First-principles data

AgS4ScSn in No. 74 was studied in HSE06 + spin-orbit coupling, where its intrinsic S at T = 600 K (DOS scattering model) equals -758 μV K⁻¹ and its intrinsic S at T = 900 K (DOS scattering model) equals -503 μV K⁻¹.
Within r2SCAN + spin-orbit coupling, Ag8SF6 in R-3 (remark: The undoped crystal's own electrons and holes change the coefficient by 10 μV/K or more up to 10¹⁸ per cm³ at 300 K, up to 10²⁰ at 600 K and up to 10²⁰ at 900 K, and the second set's often at heavier doping and lower temperature too. Those values, of which some even have their sign reversed, hang on the gap, and on giving electrons and holes the same relaxation time. r2SCAN usually makes a gap too narrow. HSE06 gives these bands a gap of 1.08 eV) is found to have an intrinsic S at T = 300 K (DOS scattering model) of -513 μV K⁻¹, an intrinsic S at T = 600 K (DOS scattering model) of -262 μV K⁻¹ and an intrinsic S at T = 900 K (DOS scattering model) of -187 μV K⁻¹.
AgInMg2Te4 in No. 121 was studied in r2SCAN + spin-orbit coupling, where its intrinsic S at T = 900 K (DOS scattering model) equals -790 μV K⁻¹.
Ag2Se4SiSr in No. 23 was studied in HSE06 + spin-orbit coupling, where its intrinsic S at T = 600 K (DOS scattering model) equals -428 μV K⁻¹ and its intrinsic S at T = 900 K (DOS scattering model) equals -277 μV K⁻¹.
Within r2SCAN + spin-orbit coupling, BaPtS2 in No. 63 (remark: The undoped crystal's own electrons and holes change the coefficient by 10 μV/K or more up to 10¹⁹ per cm³ at 300 K, up to 10²⁰ at 600 K and up to 10²⁰ at 900 K, and the second set's often at heavier doping and lower temperature too. Those values, of which some even have their sign reversed, hang on the gap, and on giving electrons and holes the same relaxation time. r2SCAN usually makes a gap too narrow. HSE06 gives these bands a gap of 0.92 eV) is found to have an intrinsic S at T = 300 K (DOS scattering model) of -312 μV K⁻¹, an intrinsic S at T = 600 K (DOS scattering model) of -120 μV K⁻¹ and an intrinsic S at T = 900 K (DOS scattering model) of -36 μV K⁻¹.
Within r2SCAN + spin-orbit coupling, ordered Cd0.5Zn0.5Te0.5Se0.5 in No. 24 (remark: The undoped crystal's own electrons and holes change the coefficient by 10 μV/K or more up to 10¹⁸ per cm³ at 900 K, and the second set's often at heavier doping and lower temperature too. Those values hang on the gap, and on giving electrons and holes the same relaxation time. r2SCAN usually makes a gap too narrow. HSE06 gives these bands a gap of 1.41 eV) is found to have an intrinsic S at T = 600 K (DOS scattering model) of -843 μV K⁻¹ and an intrinsic S at T = 900 K (DOS scattering model) of -563 μV K⁻¹.
Within HSE06 + spin-orbit coupling, CaSb2Te4 in No. 166 is found to have an intrinsic S at T = 300 K (DOS scattering model) of -481 μV K⁻¹, an intrinsic S at T = 600 K (DOS scattering model) of -301 μV K⁻¹ and an intrinsic S at T = 900 K (DOS scattering model) of -206 μV K⁻¹.
Within r2SCAN + spin-orbit coupling, PtSe2 in R-3m (remark: The undoped crystal's own electrons and holes change the coefficient by 10 μV/K or more up to 10¹⁹ per cm³ at 300 K, up to 10²⁰ at 600 K and up to 10²⁰ at 900 K, and the second set's often at heavier doping and lower temperature too. Those values, of which some even have their sign reversed, hang on the gap, and on giving electrons and holes the same relaxation time. r2SCAN usually makes a gap too narrow. HSE06 gives these bands a gap of 0.46 eV) is found to have an intrinsic S at T = 300 K (DOS scattering model) of -94 μV K⁻¹ and an intrinsic S at T = 600 K (DOS scattering model) of -22 μV K⁻¹.
Within r2SCAN + spin-orbit coupling, F4PbPd in No. 140 (remark: The undoped crystal's own electrons and holes change the coefficient by 10 μV/K or more up to 10¹⁹ per cm³ at 900 K, and the second set's often at heavier doping and lower temperature too. Those values, of which some even have their sign reversed, hang on the gap, and on giving electrons and holes the same relaxation time. r2SCAN usually makes a gap too narrow. HSE06 gives these bands a gap of 2.87 eV; The holes are so heavy that they may hop rather than move in bands, which the calculation assumes) is found to have an intrinsic S at T = 900 K (DOS scattering model) of -692 μV K⁻¹.
Li2PtH2 in Immm was studied in r2SCAN + spin-orbit coupling (remark: The undoped crystal's own electrons and holes change the coefficient by 10 μV/K or more up to 10²¹ per cm³ at 300 K, up to 10²¹ at 600 K and up to 10²¹ at 900 K, and the second set's often at heavier doping and lower temperature too. Those values hang on the overlap, and on giving electrons and holes the same relaxation time. r2SCAN can close a real gap. HSE06 gives these bands no gap), where its intrinsic S at T = 300 K (DOS scattering model) equals 10 μV K⁻¹, its intrinsic S at T = 600 K (DOS scattering model) equals 18 μV K⁻¹ and its intrinsic S at T = 900 K (DOS scattering model) equals 21 μV K⁻¹.
full-Heusler AlFe2Nb in No. 225 was studied in r2SCAN + spin-orbit coupling (remark: The undoped crystal's own electrons and holes change the coefficient by 10 μV/K or more up to 10¹⁸ per cm³ at 600 K and up to 10²⁰ at 900 K, and the second set's often at heavier doping and lower temperature too. Those values hang on the gap, and on giving electrons and holes the same relaxation time), where its intrinsic S at T = 300 K (DOS scattering model) equals -170 μV K⁻¹, its intrinsic S at T = 600 K (DOS scattering model) equals 126 μV K⁻¹ and its intrinsic S at T = 900 K (DOS scattering model) equals 124 μV K⁻¹.
Within r2SCAN + spin-orbit coupling, LiErGe in P-62m (remark: The undoped crystal's own electrons and holes change the coefficient by 10 μV/K or more up to 10²⁰ per cm³ at 300 K, up to 10²⁰ at 600 K and up to 10²¹ at 900 K, and the second set's often at heavier doping and lower temperature too. Those values, of which some even have their sign reversed, hang on the overlap, and on giving electrons and holes the same relaxation time. r2SCAN can close a real gap. In the DFT code and without spin-orbit coupling, HSE06 gives these bands no gap) is found to have an intrinsic S at T = 300 K (DOS scattering model) of -56 μV K⁻¹, an intrinsic S at T = 600 K (DOS scattering model) of -58 μV K⁻¹ and an intrinsic S at T = 900 K (DOS scattering model) of -51 μV K⁻¹.
Within HSE06 + spin-orbit coupling, BaMgP2Sr in No. 36 is found to have an intrinsic S at T = 900 K (DOS scattering model) of -801 μV K⁻¹.
Ba2Cu2S3 in No. 12 was studied in r2SCAN + spin-orbit coupling (remark: The undoped crystal's own electrons and holes change the coefficient by 10 μV/K or more up to 10¹⁸ per cm³ at 600 K and up to 10¹⁹ at 900 K, and the second set's often at heavier doping and lower temperature too. Those values, of which some even have their sign reversed, hang on the gap, and on giving electrons and holes the same relaxation time. r2SCAN usually makes a gap too narrow. HSE06 gives these bands a gap of 1.49 eV), where its intrinsic S at T = 600 K (DOS scattering model) equals -577 μV K⁻¹ and its intrinsic S at T = 900 K (DOS scattering model) equals -409 μV K⁻¹.
Within r2SCAN + spin-orbit coupling, OsPS in No. 14 (remark: The undoped crystal's own electrons and holes change the coefficient by 10 μV/K or more up to 10¹⁹ per cm³ at 900 K, and the second set's often at heavier doping and lower temperature too. Those values hang on the gap, and on giving electrons and holes the same relaxation time. r2SCAN usually makes a gap too narrow. HSE06 gives these bands a gap of 1.56 eV) is found to have an intrinsic S at T = 600 K (DOS scattering model) of -299 μV K⁻¹ and an intrinsic S at T = 900 K (DOS scattering model) of -222 μV K⁻¹.
InS6Sb3 in No. 11 was studied in r2SCAN + spin-orbit coupling (remark: The undoped crystal's own electrons and holes change the coefficient by 10 μV/K or more up to 10¹⁸ per cm³ at 900 K, and the second set's often at heavier doping and lower temperature too. Those values hang on the gap, and on giving electrons and holes the same relaxation time. r2SCAN usually makes a gap too narrow. HSE06 gives these bands a gap of 1.73 eV), where its intrinsic S at T = 900 K (DOS scattering model) equals -675 μV K⁻¹.
Within r2SCAN + spin-orbit coupling, ordered Ga0.5Al0.5Sb0.5As0.5 in No. 160 (remark: The undoped crystal's own electrons and holes change the coefficient by 10 μV/K or more up to 10¹⁹ per cm³ at 300 K, up to 10¹⁹ at 600 K and up to 10²⁰ at 900 K, and the second set's often at heavier doping and lower temperature too. Those values, of which some even have their sign reversed, hang on the gap, and on giving electrons and holes the same relaxation time. r2SCAN usually makes a gap too narrow. HSE06 gives these bands a gap of 0.04 eV) is found to have an intrinsic S at T = 300 K (DOS scattering model) of -112 μV K⁻¹, an intrinsic S at T = 600 K (DOS scattering model) of -117 μV K⁻¹ and an intrinsic S at T = 900 K (DOS scattering model) of -99 μV K⁻¹.
CuMgP in No. 62 was studied in r2SCAN + spin-orbit coupling (remark: The undoped crystal's own electrons and holes change the coefficient by 10 μV/K or more up to 10¹⁸ per cm³ at 300 K, up to 10¹⁹ at 600 K and up to 10²⁰ at 900 K, and the second set's often at heavier doping and lower temperature too. Those values, of which some even have their sign reversed, hang on the gap, and on giving electrons and holes the same relaxation time. r2SCAN usually makes a gap too narrow. HSE06 gives these bands a gap of 0.50 eV), where its intrinsic S at T = 300 K (DOS scattering model) equals -180 μV K⁻¹, its intrinsic S at T = 600 K (DOS scattering model) equals -117 μV K⁻¹ and its intrinsic S at T = 900 K (DOS scattering model) equals -102 μV K⁻¹.
B2Ir3Tm in No. 191 was studied in r2SCAN + spin-orbit coupling (remark: The undoped crystal's own electrons and holes change the coefficient by 10 μV/K or more up to 10²¹ per cm³ at 300 K, up to 10²¹ at 600 K and up to 10²¹ at 900 K, and the second set's often at heavier doping and lower temperature too. Those values, of which some even have their sign reversed, hang on the overlap, and on giving electrons and holes the same relaxation time. r2SCAN can close a real gap. In the DFT code and without spin-orbit coupling, HSE06 gives these bands no gap), where its intrinsic S at T = 300 K (DOS scattering model) equals -11 μV K⁻¹, its intrinsic S at T = 600 K (DOS scattering model) equals -16 μV K⁻¹ and its intrinsic S at T = 900 K (DOS scattering model) equals -25 μV K⁻¹.
AuNa2Sb in No. 63 was studied in HSE06 + spin-orbit coupling, where its intrinsic S at T = 300 K (DOS scattering model) equals -442 μV K⁻¹, its intrinsic S at T = 600 K (DOS scattering model) equals -373 μV K⁻¹ and its intrinsic S at T = 900 K (DOS scattering model) equals -291 μV K⁻¹.
AuGe4K3 in No. 59 was studied in r2SCAN + spin-orbit coupling (remark: The undoped crystal's own electrons and holes change the coefficient by 10 μV/K or more up to 10¹⁸ per cm³ at 900 K, and the second set's often at heavier doping and lower temperature too. Those values hang on the gap, and on giving electrons and holes the same relaxation time. r2SCAN usually makes a gap too narrow. HSE06 gives these bands a gap of 1.13 eV), where its intrinsic S at T = 600 K (DOS scattering model) equals -143 μV K⁻¹ and its intrinsic S at T = 900 K (DOS scattering model) equals -45 μV K⁻¹.
Cd2HgTe3 in No. 36 was studied in HSE06 + spin-orbit coupling, where its intrinsic S at T = 600 K (DOS scattering model) equals -637 μV K⁻¹ and its intrinsic S at T = 900 K (DOS scattering model) equals -421 μV K⁻¹.
Within r2SCAN + spin-orbit coupling, AsCeFO4 in No. 62 is found to have an intrinsic S at T = 900 K (DOS scattering model) of 959 μV K⁻¹.
pyrite-type As2Ni in No. 205 was studied in HSE06 + spin-orbit coupling, where its intrinsic S at T = 300 K (DOS scattering model) equals 17 μV K⁻¹, its intrinsic S at T = 600 K (DOS scattering model) equals 23 μV K⁻¹ and its intrinsic S at T = 900 K (DOS scattering model) equals 27 μV K⁻¹.